Computed values

Crystal  Symmetry  System  Theory  Result
C10H8Br2N2Pb  C2/c, No. 15  -  HSE06  calculated E_gap 2.70 eV
Ca3NbO6  P21/c, No. 14  -  r2SCAN  second-order elastic constant C44 60.9 GPa; second-order elastic constant C55 47.5 GPa; second-order elastic constant C66 56.2 GPa; second-order elastic constant C15 5.2 GPa; second-order elastic constant C25 -12.2 GPa; second-order elastic constant C35 10.3 GPa
Cu2WO4  P-1  -  r2SCAN  formation energy per atom -1.49 eV atom⁻¹
Sr2Zr7O16  R-3, No. 148  (01-12)-oriented surface, O termination above O, O, Zr and Sr  r2SCAN  surface energy per unit area 1.68 J/m2